DFT results

IrAsS in No. 29 by r2SCAN+rVV10 → magnetic moment per atom 0.00 μB per atom
Se7S in Cm by rev-vdW-DF2 → heat of formation 0.11 eV atom⁻¹
Zn5Pt11Pd8 in No. 123 by r2SCAN, from the optical spectrum → Drude plasma frequency 3.66 eV
Cs3NiO2(CO3) in P-1 by r2SCAN+U → theoretical density 4.01 g cm⁻³, formation energy ΔE_cp relative to the most competing phases 31 meV per atom